Calculated properties

r2SCAN+rVV10 gives Cu2NiWS5 (#143) (remark: the magnetic order is undecided) a size of the spin polarisation at Fermi level of 41 %.